PBEsol gives WAsO$_5$ (Pnma, no. 62) a cell volume of 427.3 Å³ and a number of atoms in the cell of 28.

PBEsol gives Mg$_2$Zr$_2$Cd (I4/mmm, no. 139) a volume of the conventional unit cell of 212.8 Å³, a number of atoms in the cell of 10 and a volume per atom of 21.28 Å³.

PET-OMat-S (machine-learned potential) gives CoIr3 (Pm-3m) a volume of the unit cell of 54.60 Å³ and a number of formula units Z of 1.

MACE-MPA-0 (machine-learned potential) predicts that Co3AlCu3 (Cm) has a cell volume of 167.6 Å³ and a number of atoms in the cell of 14.

PET-OMAD-S (machine-learned potential) gives AgCuAl$_2$S$_4$ (I$\bar{4}$2m, no. 121) a unit cell volume of 308.6 Å³, a number of formula units Z of 2 and a volume per atom of 19.29 Å³.

r2SCAN+rVV10 gives ZnBeO2 (I-42d) a unit cell volume (Z = 4) of 142.4 Å³.

optB88-vdW predicts that Hf$_3$Al$_4$B$_2$ (R32, no. 155) has a cell volume V (hexagonal axes) of 413.4 Å³, a number of formula units Z of 3 and a volume per atom of 15.31 Å³.

HSE06 gives RbKAgAs (P21/m) a cell volume (8 atoms) of 257.1 Å³ and a volume per atom of 32.14 Å³.

r2SCAN gives ordered Mg$_{0.8}$Zn$_{0.2}$S$_{0.4}$Se$_{0.6}$ (Imm2, no. 44) a cell volume V (20 atoms) of 481.6 Å³ and a volume per atom of 24.08 Å³.

MACE-MPA-0 (machine-learned potential) gives Nowotny–Juza LiZnAs a unit-cell volume of 214.6 Å³ and a number of atoms in the cell of 12.

r2SCAN predicts that Ta$_2$Ni$_3$ (P4/nmm, no. 129) has a unit-cell volume of 134.8 Å³, a number of formula units Z of 2 and a volume per atom of 13.48 Å³.

r2SCAN gives Sn$_3$SiO$_5$ (P2$_1$, no. 4) a cell volume of 285.7 Å³ and a number of formula units Z of 2.

SevenNet-0 (machine-learned potential) gives barium strontium hafnium oxide (BaSrHf₂O₆) (P4/mmm) a unit cell volume of 145.1 Å³ and a number of formula units Z of 1.

r2SCAN gives Hf$_5$Zn$_4$Al (P4/mmm, no. 123) a cell volume of 178.3 Å³, a number of formula units Z of 1 and a volume per atom of 17.83 Å³.

SevenNet-0 (machine-learned potential) predicts that Ta4NbMo7 (I4/mmm) has a unit-cell volume of 403.1 Å³ and a number of formula units Z of 2.

r2SCAN+U gives MgW$_2$O$_6$ (Pmn2$_1$, no. 31) a unit cell volume (18 atoms) of 208.3 Å³.

PBEsol gives IrRhIn4 (P4/mmm) a unit cell volume of 125.4 Å³ and a number of atoms in the cell of 6.

PBEsol gives Ca$_2$PtO$_4$ (Pbam, no. 55) a volume of the conventional unit cell of 173.8 Å³ and a number of formula units Z of 2.

PBEsol gives CoSc2O (R-3m) a conventional cell volume (hexagonal axes) of 158.7 Å³ and a number of formula units Z of 3.

HSE06 predicts that CaNi4S2O6 (P-3m1) has a volume of the unit cell (Z = 1) of 164.1 Å³.

PBEsol predicts that Mg₄Zn₂Cd₂TeSSe₆ (Cm) has a unit cell volume of 829.8 Å³, a number of formula units Z of 2 and a volume per atom of 25.93 Å³.

PBEsol predicts that BaPO$_3$ (P2$_1$/c, no. 14) has a cell volume V of 346.7 Å³ and a number of atoms in the cell of 20.

r2SCAN predicts that ZrTiZn6 (P-6m2) has a unit cell volume (8 atoms) of 122.2 Å³.

r2SCAN gives SrPd$_5$Sn$_2$ (Immm, no. 71) a unit cell volume of 320.2 Å³, a number of atoms in the cell of 16 and a volume per atom of 20.01 Å³.